Computed values

We ran DFT-r2SCAN on monoclinic YAl3O6 (C2/c, #15) and found that its cell volume (Z = 4) is 426.4 Å³.
We ran optB88-vdW on hexagonal Y2O3 (P-3m1, #164) and found that its cell volume (Z = 1) is 68.52 Å³.
When orthorhombic ZrNb2C2 (Immm, #71) is calculated with DFT-r2SCAN, the cell volume is 141.6 Å³, the number of atoms in the cell is 10 and the volume per atom is 14.16 Å³.
We ran DFT-r2SCAN on monoclinic MnCo2Si2 (C2/m, #12) and found that its cell volume is 120.5 Å³ and its number of atoms in the cell is 10.
We ran DFT-PBEsol on LaGaAs (I-4m2) and found that its cell volume is 275.5 Å³ and its number of formula units Z is 4.
We ran MACE-MPA-0 (machine-learned potential) on rhombohedral La4Hf3O12 (R-3, #148) and found that its cell volume (hexagonal axes, Z = 3) is 785.5 Å³.
We ran DFT-PBE on monoclinic In3Al2GaP3As3 (Cm, #8) and found that its cell volume is 604.0 Å³, its number of atoms in the cell is 24 and its volume per atom is 25.17 Å³.
We ran DFT (LDA) on rhombohedral Sb (R-3m) and found that its cell volume (hexagonal axes, 6 atoms) is 178.2 Å³.
When tetragonal Li3Ga4Se8 (P-4, #81) is calculated with r²SCAN+rVV10, the cell volume is 355.1 Å³ and the number of formula units Z is 1.
We ran DFT-HSE06 on orthorhombic MgSnO3 (Pnma, #62) and found that its cell volume is 218.3 Å³, its number of formula units Z is 4 and its volume per atom is 10.92 Å³.
We ran SevenNet-0 (machine-learned potential) on tetragonal Nb2VSi2 (P4/mbm, #127) and found that its cell volume (Z = 2) is 151.5 Å³.
When tetragonal Ba2Sr2S3O (I4/mmm, #139) is calculated with DFT-PBEsol, the cell volume is 432.6 Å³, the number of atoms in the cell is 16 and the volume per atom is 27.04 Å³.
When orthorhombic Sr2Ru2NiIrAs4 (C222, #21) is calculated with vdW-DF3-opt2, the cell volume is 390.3 Å³ and the number of atoms in the cell is 20.
We ran DFT-r2SCAN on monoclinic ScP2 (P21/c, #14) and found that its cell volume is 205.0 Å³, its number of atoms in the cell is 12 and its volume per atom is 17.08 Å³.
We ran DFT-PBEsol on orthorhombic Mn3Co3Al2N2 (Pmmm, #47) and found that its cell volume is 100.8 Å³ and its number of atoms in the cell is 10.
We ran DFT-r2SCAN on rhombohedral Ce3Pr4PmN8 (R-3m, #166) and found that its cell volume (hexagonal axes) is 814.6 Å³ and its number of formula units Z is 3.
When rock salt ZnO is calculated with SCAN, the cell volume (8 atoms) is 77.33 Å³ and the volume per atom is 9.666 Å³.
When cubic MgZrPdHg (F-43m, #216) is calculated with DFT-HSE06, the cell volume (Z = 4) is 302.5 Å³.
When orthorhombic NiBi2 (Pnma, #62) is calculated with r²SCAN+rVV10, the cell volume is 280.2 Å³, the number of atoms in the cell is 12 and the volume per atom is 23.35 Å³.
When monoclinic YSbS3 (P21/m, #11) is calculated with r²SCAN+SOC, the cell volume (10 atoms) is 233.4 Å³ and the volume per atom is 23.34 Å³.
We ran DFT-PBEsol on tetragonal LiAg3 (I4/mmm, #139) and found that its cell volume is 128.3 Å³, its number of atoms in the cell is 8 and its volume per atom is 16.04 Å³.
When Sr2PdBON (P4/nmm) is calculated with r²SCAN+rVV10, the cell volume is 187.0 Å³ and the number of formula units Z is 2.
When B9C2N9 (Pm) is calculated with r²SCAN+rVV10, the cell volume (80 atoms) is 703.2 Å³.
When orthorhombic KBa2BiO5 (Immm, #71) is calculated with DFT-PBEsol, the cell volume is 333.8 Å³ and the number of formula units Z is 2.